Q: What does r²SCAN give for orthorhombic MgNiRh (Imma)?
A: The width of hyperbolic range is 0.00 eV and the mean interband ε2 from 800 to 2500 nm is 59.